First-principles data

compound  symmetry  case  theory  remark  result
wurtzite ZnTe  -  niobium atom occupying a zinc lattice site (NbZn), 1/18 substitution  DFT-LDA  doubtful: the moment doesn't fit the electron count, so bands are partly filled on this k-mesh  net spin magnetization integrated over the cell 2.753 μB; largest on-site spin moment 1.796 μB
CrAu12In3  P4/mmm  neutral O interstitial, 32-atom cell  HSE06 hybrid DFT  -  net spin magnetization integrated over the cell 8.295 μB; largest on-site spin moment 4.071 μB
rhombohedral Na4AgI5  #166  neutral vacant iodine site (VI) (site 1 of 3), 30-atom supercell  r2SCAN meta-GGA  -  net spin magnetization integrated over the cell 1 μB; largest on-site spin moment 0.031 μB
orthorhombic Cs2LiMnO4  #36  fluorine atom occupying an oxygen lattice site (FO) (site 2 of 3), 1/16 substitution  r2SCAN meta-GGA  -  net spin magnetization integrated over the cell 9 μB; largest on-site spin moment 2.385 μB
Hf3GeO8  P2/m  neutral Hf vacancy (site 2 of 2), 24-atom cell  DFT (PBEsol)  doubtful: the moment doesn't fit the electron count, so bands are partly filled on this k-mesh  net spin magnetization integrated over the cell 3.871 μB; largest on-site spin moment 0.684 μB
rhombohedral Y3MoO6  #148  tungsten atom occupying a molybdenum lattice site (WMo) (site 2 of 2), 1/4 substitution  r2SCAN+D3(BJ)-ATM  doubtful: the cells may be in different spin or electronic states, so their differences needn't come from the stated change  net spin magnetization integrated over the cell 6 μB
monoclinic MnS2  #6  neutral native sulfur interstitial (S(i)), 24-atom supercell  HSE06 hybrid DFT  -  net spin magnetization integrated over the cell 0.000 μB; largest on-site spin moment 3.357 μB
InMn2GaO6  R3  neutral In vacancy, 40-atom cell  DFT (PBEsol)  -  net spin magnetization integrated over the cell 29 μB; largest on-site spin moment 3.374 μB
beta-HfMo2O8  -  bismuth atom occupying a hafnium lattice site (BiHf), 1/4 substitution  r2SCAN meta-GGA  -  net spin magnetization integrated over the cell 1 μB; largest on-site spin moment 0.153 μB
Tl2ZrBr6  R-3  Nb substituting for Zr, 1 in 4  PBEsol+SOC  -  net spin magnetization integrated over the cell 0.994 μB; largest on-site spin moment 0.712 μB; highest atom-resolved orbital moment m_L in absolute value 0.164 μB
tetragonal BeCu2SnTe4  #82  nickel atom occupying a copper lattice site (NiCu) (site 1 of 2), 1/8 substitution  DFT (PBEsol)  doubtful  net spin magnetization integrated over the cell 0.185 μB; largest on-site spin moment 0.112 μB
rhombohedral Li7TaO6  #146  iron atom occupying a lithium lattice site (FeLi) (site 1 of 3), 1/28 substitution  r2SCAN+rVV10  -  net spin magnetization integrated over the cell 3 μB; largest on-site spin moment 3.088 μB